| formula | space group | case | functional | result |
|---|---|---|---|---|
| GeSi3C3Sn | Cm | -0.5% biaxial strain in the (010) plane | DFT-HSE06 | calculated band gap 0.57 eV |
| Cd1 Cl2 F2 In2 | C2/m, No. 12 | - | r²SCAN+rVV10 | electron effective mass m* (in-plane) 0.41 mₑ; m*_DOS (electrons) 0.73 mₑ; conduction band effective density of states Nc at 300 K 1.6e+19 per cm³; gap to the next-higher conduction band 0.45 eV; effective hole mass 1.3 mₑ; in-plane hole effective mass 1.1 mₑ |
| R-3c ZnCO3(10-14) on P42/mnm TiO2(100) | - | - | r²SCAN+rVV10 with HSE06 band edges | band offset VBM(ZnCO3) − VBM(TiO2) -0.231 eV; band offset CBM(ZnCO3) − CBM(TiO2) 2.23 eV |
| Al1 Cu1 S1 Te1 | I2_12_12_1, No. 24 | - | DFT-r2SCAN | cell volume per atom 22.6 A^3/atom |
| Cs2 Pd2 Rh1 S4 | Fmmm, No. 69 | - | r²SCAN+rVV10 | net spin moment 0.11 μB/atom |
| wurtzite AlN | P6_3mc, No. 186 | beryllium-beryllium pair (Be_Al–Be_Al) | DFT-HSE06 | binding energy Eb (Be_Al^{-} + Be_Al^{0} → (Be_Al-Be_Al)^{-}, positive means attraction) 0.28 eV; binding energy Eb (Be_Al^{-} + Be_Al^{-} → (Be_Al-Be_Al)^{2-}, positive means attraction) -0.60 eV |
| NiPt3 | P63/mmc | (10-10) surface, ending in 2 Pt over NiPt | DFT-r2SCAN | electron work function 5.28 eV |
| Ba3Sr3AgZn2 | P-62m | - | DFT-r2SCAN | μ_Ag 0.06 Bohr magnetons; μ_Zn -0.10 Bohr magnetons |